DFT results

MoW$_{4}$Ta$_{2}$ (R$\bar{3}$m); PBEsol+DMFT; Sommerfeld constant 6.678 mJ/(mol K²)
Ni$_{3}$Te$_{4}$ (R$\bar{3}$m), pressure: 10 GPa; PBEsol+DMFT; Sommerfeld constant 13.328 mJ/(mol K²)
GaMnCrC (R3m); r2SCAN; E_above_hull 38 meV/atom; cohesive energy E$_{c}$ 4.39 eV atom⁻¹; N(E$_{F}$) 0.29 per eV per atom; band-structure Sommerfeld coefficient γ$_{band}$ 2.76 mJ/(mol K²); density ρ 6.87 g cm⁻³
Sn$_{3}$CoF$_{3}$ (Im$\bar{3}$), element: Sn; r²SCAN+rVV10, harmonic; ω$_{upper}$/ω$_{lower}$ of the lowest phonon gap (r2SCAN, 1 if none) 1.02; r2SCAN-calculated energy of zero-point motion 32.8 meV/atom; entropy of lattice vibrations at 298 K at the r2SCAN level 233.1 J/(mol K); centroid of the Sn-projected phonon DOS calculated with r2SCAN 136 cm⁻¹; ⟨F⟩_Sn (r²SCAN) 161 N/m; RMS displacement of Sn along one axis at 0 K (r2SCAN) 0.0367 Å
2H-NbSe2 (P63/mmc); PBEsol+DMFT; Sommerfeld constant 8.415 mJ/(mol K²) [lab value: Sommerfeld coefficient 18.51 mJ/(mol K²) (2H)]
Ni$_{3}$CoSe$_{4}$ (P$\bar{4}$3m), -1.5% biaxial (110) strain at constant perpendicular cell length; PBEsol+DMFT; Sommerfeld constant 33.752 mJ/(mol K²)
SnSiF6 (C2/c); r2SCAN; vibrational contribution to the entropy at 50 K 23.2 J/(mol K); vibrational contribution to the entropy at 100 K 62.4 J/(mol K); vibrational contribution to the entropy at 200 K 131.2 J/(mol K); vibrational contribution to the entropy at 298 K 188.0 J/(mol K); vibrational contribution to the entropy at 600 K 308.0 J/(mol K); vibrational contribution to the entropy at 1000 K 405.6 J/(mol K)
Au$_{3}$Pd$_{4}$Hf (I4/mmm); r2SCAN; E_above_hull 35 meV/atom; cohesive energy E$_{c}$ 4.61 eV atom⁻¹; N(E$_{F}$) 0.46 per eV per atom; band-structure Sommerfeld coefficient γ$_{band}$ 8.64 mJ/(mol K²); density ρ 15.13 g cm⁻³; SOC-corrected formation energy -0.484 eV atom⁻¹
In$_{3}$Pd$_{12}$Ge (P4/mmm); r2SCAN; E_above_hull 47 meV/atom; cohesive energy E$_{c}$ 4.21 eV atom⁻¹; N(E$_{F}$) 0.67 per eV per atom; band-structure Sommerfeld coefficient γ$_{band}$ 25.4 mJ/(mol K²); density ρ 11.21 g cm⁻³
NbAg$_{3}$Se$_{2}$S$_{2}$ (Cmm2); r²SCAN+rVV10; C$_{V}$ at 50 K 74.4 J/(mol K); C$_{V}$ at 100 K 128.0 J/(mol K); C$_{V}$ at 200 K 172.8 J/(mol K); C$_{V}$ at 298 K 186.4 J/(mol K); C$_{V}$ at 600 K 196.0 J/(mol K); C$_{V}$ at 1000 K 198.4 J/(mol K)
InAuMg (F$\bar{4}$3m); r2SCAN; minimum optical phonon frequency ω$_{min}$ at the Γ point (imaginary modes negative) 128.7 cm⁻¹; coefficient of linear expansion at 300 K averaged over the three principal axes 14.20 ppm/K; Grüneisen γ(300 K) 1.756; C$_{p}$ at 300 K 74.40 J/(mol K); entropy S at T = 298.15 K 121.14 J/(mol K)
ZrAcAsO$_{2}$ (Cmcm); r2SCAN; E_above_hull 28 meV/atom; cohesive energy E$_{c}$ 6.48 eV atom⁻¹; N(E$_{F}$) 0.01 per eV per atom; band-structure Sommerfeld coefficient γ$_{band}$ 0.10 mJ/(mol K²); density ρ 7.70 g cm⁻³; SOC-corrected formation energy -2.928 eV atom⁻¹
InZn$_{4}$Ag (F$\bar{4}$3m); r2SCAN; E_above_hull 79 meV/atom; cohesive energy E$_{c}$ 1.81 eV atom⁻¹; N(E$_{F}$) 0.22 per eV per atom; band-structure Sommerfeld coefficient γ$_{band}$ 3.12 mJ/(mol K²); density ρ 8.16 g cm⁻³
CoCu2Al4 (Cm), (010) surface, 4.1 Å film; PBEsol+DMFT; Sommerfeld constant 35.259 mJ/(mol K²)
ZrScON glass (34.1 at.% Zr, 5.1 at.% Sc, 31 at.% O and 29.8 at.% N); r²SCAN+rVV10 (remark: a learned potential made the glass); vibrational entropy at 300 K 2.27 k_B per atom; E$_{ZPE}$ 68.4 meV/atom
Sn$_{5}$Fe$_{13}$Th$_{4}$ (P4/mbm); r2SCAN; E_above_hull 27 meV/atom; cohesive energy E$_{c}$ 4.81 eV atom⁻¹; N(E$_{F}$) 0.68 per eV per atom; band-structure Sommerfeld coefficient γ$_{band}$ 35.0 mJ/(mol K²); density ρ 9.03 g cm⁻³; SOC-corrected formation energy -0.233 eV atom⁻¹
RuInO$_{3}$ (Pnma), constrained to the YRuO$_{3}$ lattice; PBEsol+DMFT; Sommerfeld constant 51.45 mJ/(mol K²)
Mn$_{16}$GeC$_{4}$ (C2/m); r2SCAN; E_above_hull 55 meV/atom; cohesive energy E$_{c}$ 4.13 eV atom⁻¹; N(E$_{F}$) 0.40 per eV per atom; band-structure Sommerfeld coefficient γ$_{band}$ 19.7 mJ/(mol K²); density ρ 6.83 g cm⁻³
La2CoNi (P21/m); r2SCAN; E_above_hull 93 meV/atom; cohesive energy E$_{c}$ 4.38 eV atom⁻¹; N(E$_{F}$) 0.75 per eV per atom; band-structure Sommerfeld coefficient γ$_{band}$ 7.08 mJ/(mol K²); density ρ 6.91 g cm⁻³
Hf3Zr3TaN8 (R-3m); r2SCAN; E_above_hull 35 meV/atom; cohesive energy E$_{c}$ 7.30 eV atom⁻¹; N(E$_{F}$) 0.24 per eV per atom; band-structure Sommerfeld coefficient γ$_{band}$ 8.5 mJ/(mol K²); density ρ 9.95 g cm⁻³; SOC-corrected formation energy -1.798 eV atom⁻¹
PtV$_{3}$N (Pm$\bar{3}$m); r2SCAN; E_above_hull 0.0 meV/atom; cohesive energy E$_{c}$ 5.83 eV atom⁻¹; N(E$_{F}$) 0.37 per eV per atom; band-structure Sommerfeld coefficient γ$_{band}$ 4.40 mJ/(mol K²); density ρ 9.82 g cm⁻³; SOC-corrected formation energy -0.928 eV atom⁻¹
Mg4TiN4 (P-1); r2SCAN; C$_{V}$ at 50 K 8.1 J/(mol K); C$_{V}$ at 100 K 46.8 J/(mol K); C$_{V}$ at 200 K 122.4 J/(mol K); C$_{V}$ at 298 K 163.8 J/(mol K); C$_{V}$ at 600 K 206.1 J/(mol K); C$_{V}$ at 1000 K 216.9 J/(mol K)
Fe$_{3}$B$_{2}$ (P4/mbm); r²SCAN, harmonic, at constant volume; r2SCAN harmonic phonon heat capacity at 298 K 95.5 J/(mol K)
HfTiMoCo (F-43m); r2SCAN; E_above_hull 128 meV/atom; cohesive energy E$_{c}$ 5.49 eV atom⁻¹; N(E$_{F}$) 0.68 per eV per atom; band-structure Sommerfeld coefficient γ$_{band}$ 6.40 mJ/(mol K²); density ρ 10.18 g cm⁻³; SOC-corrected formation energy -0.148 eV atom⁻¹